Simulation summary

Ag2ZnGa (P4/mmm) | r2SCAN | states at the Fermi level per eV per atom of its element (Ag 4d): 0.039 | states at the Fermi level per eV per atom of its element (Zn 3d): 0.004 | states at the Fermi level per eV per atom of its element (Ga 4s): 0.13 | states at the Fermi level per eV per atom of its element (Ga 4p): 0.33
ZrTaRh2 (Amm2) | r2SCAN | states at the Fermi level per eV per atom of its element (Zr 4d): 0.79 | states at the Fermi level per eV per atom of its element (Ta 5d): 0.94 | states at the Fermi level per eV per atom of its element (Rh 4d): 0.33
CaIrZnGa (C2/m) | r2SCAN | states at the Fermi level per eV per atom of its element (Ca 3d): 0.33 | states at the Fermi level per eV per atom of its element (Ir 5d): 0.33 | states at the Fermi level per eV per atom of its element (Zn 3d): 0.011 | states at the Fermi level per eV per atom of its element (Ga 4s): 0.048 | states at the Fermi level per eV per atom of its element (Ga 4p): 0.40
Y2Sc6Zr (P6/mmm) | r2SCAN | states at the Fermi level per eV per atom of its element (Y 4d): 0.91 | states at the Fermi level per eV per atom of its element (Sc 3d): 1.14 | states at the Fermi level per eV per atom of its element (Zr 4d): 1.06
YTi2Ru3 (P4/mmm) | r2SCAN | states at the Fermi level per eV per atom of its element (Y 4d): 0.27 | states at the Fermi level per eV per atom of its element (Ti 3d): 0.24 | states at the Fermi level per eV per atom of its element (Ru 4d): 0.21
La2Pd3GaSi4 (P-4m2) | r2SCAN | states at the Fermi level per eV per atom of its element (La 5d): 0.49 | states at the Fermi level per eV per atom of its element (La 4f): 0.082 | states at the Fermi level per eV per atom of its element (Pd 4d): 0.17 | states at the Fermi level per eV per atom of its element (Ga 4s): 0.061 | states at the Fermi level per eV per atom of its element (Ga 4p): 0.13 | states at the Fermi level per eV per atom of its element (Si 3p): 0.27
La4ZrSn3 (I4/mcm) | r2SCAN | states at the Fermi level per eV per atom of its element (La 5d): 0.80 | states at the Fermi level per eV per atom of its element (La 4f): 0.086 | states at the Fermi level per eV per atom of its element (Zr 4d): 0.90 | states at the Fermi level per eV per atom of its element (Sn 5s): 0.011 | states at the Fermi level per eV per atom of its element (Sn 5p): 0.13
Li3Cd2PtO6 (C2/m) | r2SCAN | states at the Fermi level per eV per atom of its element (Cd 4d): 0.051 | states at the Fermi level per eV per atom of its element (Pt 5d): 1.45 | states at the Fermi level per eV per atom of its element (O 2p): 0.42